First-principles data

crystal	symmetry	theory	result
Na3TaSe2S2	Fmm2, No. 42	r2SCAN+rVV10	unit cell volume (Z = 4) 768.3 Å³
Sr3BiBr3	I4_132, No. 214	r2SCAN+rVV10	unit cell volume (56 atoms) 2135 Å³; volume per atom 38.12 Å³
AsSe2	C2, No. 5	r2SCANh	unit cell volume 701.5 Å³; number of formula units Z 8; volume per atom 29.23 Å³
FeNbGe2	P4/nmm, No. 129	PBEsol	unit cell volume (8 atoms) 118.9 Å³; volume per atom 14.86 Å³
VSe2F5	P-1	r2SCAN+U+rVV10	volume of the conventional unit cell 126.3 Å³; number of atoms in the cell 8; volume per atom 15.79 Å³
Al2CO	I-42d, No. 122	rMS-RPBEl	unit cell volume (Z = 4) 183.1 Å³; volume per atom 11.44 Å³
double antiperovskite Na6OSI2	-	r2SCAN	cell volume 971.8 Å³; number of atoms in the cell 40
BaBi6O4(PO4)4	P-1	HSE06	unit cell volume 443.0 Å³; number of formula units Z 1
Mn2Fe3Ni2	I4mm	MEAM (force field)	volume of the conventional unit cell (Z = 2) 164.3 Å³; volume per atom 11.74 Å³
TiNbPtSi3	Amm2, No. 38	PET-OMat-S (machine-learned potential)	unit cell volume 190.1 Å³; number of atoms in the cell 12
Ni2CuIn4	R-3m	AM05	unit-cell volume (hexagonal axes) 388.6 Å³; number of atoms in the cell 21
AlB2-type CaSi2	P6/mmm, No. 191	PBEsol	unit cell volume 59.40 Å³; number of formula units Z 1; volume per atom 19.80 Å³
InGaAl2P4	P-42m, No. 111	LDA	volume of the conventional unit cell 169.0 Å³; number of formula units Z 1; volume per atom 21.12 Å³
CdCaTe2	P4/mmm, No. 123	PBEsol	unit-cell volume (Z = 1) 117.2 Å³; volume per atom 29.30 Å³
La5AlO9	P3m1, No. 156	rSCAN	unit cell volume 227.8 Å³; number of formula units Z 1; volume per atom 15.19 Å³
Al3InP4	P-43m, No. 215	PBEsol	cell volume 172.5 Å³; number of atoms in the cell 8
MnPt3Ni2	P2/m, No. 10	PET-OMat-S (machine-learned potential)	unit-cell volume 160.1 Å³; number of formula units Z 2
MnInAl2	I4/mmm, No. 139	r2SCAN-L	volume of the unit cell 128.0 Å³; number of formula units Z 2
BaRuZnP	P4/nmm	r2SCAN	unit cell volume 191.2 Å³; number of atoms in the cell 8; volume per atom 23.90 Å³
Ti2AuNiCu2In2	P-4m2, No. 115	optPBE-vdW	volume of the unit cell (Z = 1) 128.5 Å³; volume per atom 16.06 Å³
Sr2CrN3	P-1, No. 2	r2SCAN	cell volume V (12 atoms) 188.0 Å³
MgAuO2	Cmmm, No. 65	MS0	conventional cell volume 190.4 Å³; number of formula units Z 4; volume per atom 11.90 Å³
Cd3Mg2Se5	R3m, No. 160	HSE06	volume of the conventional unit cell (hexagonal axes, 30 atoms) 838.5 Å³
Sr2BiTaO6	P4/mmm, No. 123	r2SCAN	unit cell volume (10 atoms) 153.3 Å³